DFT results

Cr₄MgS₈ (space group R3̄m)
functional: mBEEF
density of states within about 0.4 eV of the Fermi level: 0.400 states/eV per atom
spin polarisation near the Fermi level: 77.60 %
largest spin moment on one atom: 3.005 μB

Sn₂Pd₅Sr (space group Immm)
functional: DFT-r2SCAN
mean Bader charge (Sr): 1.42 e
mean Bader charge (Pd): -0.48 e
mean Bader charge (Sn): 0.50 e

NiFe₃V₂P₆O₂₄ (space group P1)
functional: r2SCAN+U shifted to the HSE06 gap
calculated onset above band gap: 0.06 eV
onset of direct absorption at 10 per μm: 1.92 eV
direct absorption at 589 nm: 2.8 per μm
efficiency of an ideal solar cell 0.5 μm thick by direct absorption: 23.5 %

Nb2WSi6 (space group C222)
functional: rev-vdW-DF2
remark: doubtful: it includes the strain energy of another functional's geometry
formation energy: -0.41 eV/atom

Sn₂ZnPdSr (space group P4/nmm)
functional: DFT-r2SCAN
formation energy: -0.59 eV/atom

MgRh₂O₄ (100) [Fd3̄m]/PtGeSe (010) [Pca2₁] stack
functional: r2SCAN+rVV10 with HSE06 band edges
valence offset (film less substrate): -0.791 eV
conduction offset (film less substrate): 1.43 eV

magnesium gallium selenide (space group P4̄2m)
functional: DFT (LDA)
remark: doubtful: it includes the strain energy of another functional's geometry
formation energy: -0.74 eV/atom

BaLi₂Cl₄ (space group I4̄2d)
functional: r2SCAN+rVV10
quadrupole coupling size (Ba): 30.8 MHz
highest NQR line (Ba): 15.4 MHz
field gradient Vzz (Cl): 3.78 ×10²¹ V/m²
field gradient's asymmetry (Cl): 0.71
quadrupole coupling size (Cl): 7.46 MHz
highest NQR line (Cl): 4.03 MHz